{"compound": "Lu₂Al₂C₃ (lutetium aluminum carbide)", "space_group": "R3̄m", "method": "r²SCAN", "density [g/cm³]": 7.98, "formation energy with respect to competing phases [meV per atom]": -38, "E_coh per atom [eV per atom]": 6.08}
{"compound": "Pd₂₀Sb₇ (palladium antimonide)", "space_group": "R3̄", "method": "r2SCAN+rVV10", "density [g/cm³]": 11.21, "formation energy with respect to competing phases [meV per atom]": -6, "E_coh per atom [eV per atom]": 4.47, "electronic density of states at the Fermi level N(E_F) [per eV per atom]": 0.34, "experiment": "density = 11.3 g/cm³ (rhombohedral, X-ray diffraction)"}
{"compound": "BiSc₃Te₂ (bismuth scandium telluride)", "space_group": "R3̄m", "method": "r2SCAN+rVV10", "density [g/cm³]": 6.39, "formation energy with respect to competing phases [meV per atom]": 4, "E_coh per atom [eV per atom]": 4.55, "electronic density of states at the Fermi level N(E_F) [per eV per atom]": 0.45}
{"compound": "Sr₁₆Cr₇W₈SbO₄₈", "space_group": "P1", "method": "r2SCAN+U", "density [g/cm³]": 6.93, "formation energy with respect to competing phases [meV per atom]": 57}
{"compound": "Nb-Mn compound NbMn₃", "space_group": "R3̄m", "method": "r²SCAN", "density [g/cm³]": 7.38}
{"compound": "Cs₂Mg₂Te₃ (cesium magnesium telluride)", "space_group": "C2/m", "method": "r2SCAN+rVV10", "density [g/cm³]": 4.14, "formation energy with respect to competing phases [meV per atom]": 37, "E_coh per atom [eV per atom]": 3.03}
{"compound": "ScTiSb (scandium titanium antimonide)", "space_group": "P4/nmm", "method": "r²SCAN", "density [g/cm³]": 5.66, "formation energy with respect to competing phases [meV per atom]": -17, "E_coh per atom [eV per atom]": 4.57, "electronic density of states at the Fermi level N(E_F) [per eV per atom]": 0.73}
{"compound": "amorphous Ta54Nb36Si10 oxide", "method": "r2SCAN+rVV10", "remark": "a learned potential made the glass", "density [g/cm³]": 5.77}
{"compound": "Y3LuGa3B", "space_group": "Cm", "method": "r²SCAN", "density [g/cm³]": 6.340, "average nearest-neighbor distance [angstrom]": 2.636, "lattice parameter a [angstrom]": 8.510, "unit-cell parameter b [angstrom]": 7.784, "lattice parameter c [angstrom]": 5.657, "β (conventional cell) [°]": 112.3}
{"compound": "C₂O₃F₂", "space_group": "P2₁2₁2₁", "method": "r2SCAN+rVV10", "density [g/cm³]": 2.14, "formation energy with respect to competing phases [meV per atom]": 172, "E_coh per atom [eV per atom]": 5.12}
{"compound": "In-Sn compound InSn₂", "space_group": "I4/mmm", "method": "r²SCAN", "remark": "elastically unstable", "density [g/cm³]": 7.21}
{"compound": "Sc2Fe3Si", "space_group": "P63/mmc", "method": "r²SCAN", "density [g/cm³]": 5.45, "formation energy with respect to competing phases [meV per atom]": -46, "E_coh per atom [eV per atom]": 4.89, "electronic density of states at the Fermi level N(E_F) [per eV per atom]": 0.20}
{"compound": "FePdSnGeS4", "space_group": "Pc", "method": "r2SCAN+rVV10", "density [g/cm³]": 5.11, "formation energy with respect to competing phases [meV per atom]": 128, "E_coh per atom [eV per atom]": 4.06}
{"compound": "Hf4TiRh5", "space_group": "P4/mmm", "method": "r²SCAN", "remark": "elastically unstable", "density [g/cm³]": 12.7}
{"compound": "Li₂Ca(O₂)₂", "space_group": "C2/m", "method": "r2SCAN+rVV10", "density [g/cm³]": 2.76, "formation energy with respect to competing phases [meV per atom]": 49, "E_coh per atom [eV per atom]": 4.21}
{"compound": "a-SiO₀.₃₉₆N₁.₀₇", "method": "r2SCAN+rVV10", "remark": "a learned potential made the glass", "density [g/cm³]": 2.89}
{"compound": "Ca₄HfN₄ (calcium hafnium nitride)", "space_group": "P1̄", "method": "r²SCAN", "density [g/cm³]": 4.34, "formation energy with respect to competing phases [meV per atom]": -16, "E_coh per atom [eV per atom]": 5.11}
{"compound": "BaAs2O4", "space_group": "R-3m", "method": "HSE06+D3", "density [g/cm³]": 4.905, "average nearest-neighbor distance [angstrom]": 1.972, "lattice parameter a [angstrom]": 3.742, "lattice parameter c [angstrom]": 29.41, "average As-site bond length (first coordination sphere) [angstrom]": 1.725}
{"compound": "a-Sb₅₅Ge₁₃Te₃₂", "method": "r2SCAN+rVV10", "remark": "a learned potential made the glass", "density [g/cm³]": 5.930, "E [GPa]": 27.091, "mean coordination number": 2.943, "average bond length [angstrom]": 2.837, "formation energy per atom [eV per atom]": 0.081}
{"compound": "MnIrB (manganese iridium boride)", "space_group": "Pm", "method": "r²SCAN", "density [g/cm³]": 12.38, "formation energy with respect to competing phases [meV per atom]": 61, "E_coh per atom [eV per atom]": 5.90, "electronic density of states at the Fermi level N(E_F) [per eV per atom]": 0.34}
{"compound": "SrCa₃Ag₆Ge₂ (strontium calcium silver germanide)", "space_group": "R3m", "method": "r²SCAN", "density [g/cm³]": 6.123, "average nearest-neighbor distance [angstrom]": 2.920, "lattice parameter a [angstrom]": 5.607, "lattice parameter c [angstrom]": 29.89, "mean distance d_avg of the 6 nearest atoms from the Ge site [angstrom]": 2.934}
{"compound": "Rb-Ag-Au compound Rb₃AgAu₃", "space_group": "Cmcm", "method": "r2SCAN+rVV10", "density [g/cm³]": 7.36, "formation energy with respect to competing phases [meV per atom]": 28, "E_coh per atom [eV per atom]": 2.62, "electronic density of states at the Fermi level N(E_F) [per eV per atom]": 0.24}
{"compound": "Ta-Nb-W-Ga compound TaNb₂WGa₂", "space_group": "P4mm", "system": "1 + 1 superlattice", "method": "r²SCAN", "density [g/cm³]": 11.44, "average nearest-neighbor distance [angstrom]": 2.793, "lattice parameter a [angstrom]": 3.392, "lattice parameter c [angstrom]": 8.701, "mean bond length at the Ta site for 10-fold coordination [angstrom]": 2.842, "mean bond length at the W site for 10-fold coordination [angstrom]": 2.798}
{"compound": "CdSnGeAsP", "space_group": "P1", "method": "r²SCAN", "density [g/cm³]": 5.63, "formation energy with respect to competing phases [meV per atom]": 99, "E_coh per atom [eV per atom]": 2.95}